[GGA-PBE] KNi2Te3 (space group P-3m1): magnetic moment = 0.00 μB/formula unit